At the r2SCAN+U level, Mn3 O6 W1 (R3) shows a specific heat cv at 298 K of 0.445 J/g·K.

According to DFT (r2SCAN), RbAu(SeO4)2 (C2/m) has a specific heat cv at 298 K of 0.393 J/g·K.

According to r2SCAN+rVV10, Ag1 Br3 Rb2 (Pnma) has a specific heat cv at 298 K of 0.284 J/g·K.

At the DFT (r2SCAN) level, Zn2GeSe4 (I-42m) shows a specific heat cv at 298 K of 0.318 J/g·K.

At the r2SCAN+U level, F4 Fe1 Mg1 (Cmmm) shows a specific heat cv at 298 K of 0.802 J/g·K.

At the r2SCAN+rVV10 level, Cd1 K6 Te4 (P6₃mc) shows a specific heat cv at 298 K of 0.314 J/g·K.

At the r2SCAN+rVV10 level, caesium thiocyanate (Pnma) shows a specific heat cv at 298 K of 0.411 J/g·K.

According to r2SCAN+rVV10, In1 La1 Te2 (Amm2) has a specific heat cv at 298 K of 0.192 J/g·K.

At the DFT (r2SCAN) level, Ca2 O8 Pd3 (R3̄m) shows a specific heat cv at 298 K of 0.456 J/g·K.

According to DFT (r2SCAN), Ge1 Mn2 Se4 (Pnma) has a specific heat cv at 298 K of 0.334 J/g·K.

At the DFT (r2SCAN) level, Ag1 Cr2 O8 Sc1 (I4̄m2) shows a specific heat cv at 298 K of 0.579 J/g·K.

According to DFT (r2SCAN), Gd1 K1 Na1 Nb1 O5 (P4/nmm) has a specific heat cv at 298 K of 0.462 J/g·K.

According to r2SCAN+rVV10, C₆H₁₆Br₄Cu₂N₂ (P2₁/c) has a specific heat cv at 298 K of 0.549 J/g·K.

According to DFT (r2SCAN), Al2 C1 N1 O1 Sc1 (R3̄m) has a specific heat cv at 298 K of 0.715 J/g·K.

At the DFT (r2SCAN) level, O8 Se2 Sr1 Zn1 (R3̄) shows a specific heat cv at 298 K of 0.508 J/g·K.

According to DFT (r2SCAN), beryllium monoxide (P6₃/m) has a specific heat cv at 298 K of 1.04 J/g·K.

At the r2SCAN+rVV10 level, ordered ZnTe₀.₂₅Se₀.₇₅ (R3m) shows a specific heat cv at 298 K of 0.303 J/g·K.

At the DFT (r2SCAN) level, ordered CaSe₀.₅S₀.₅ (R3̄m) shows a specific heat cv at 298 K of 0.489 J/g·K.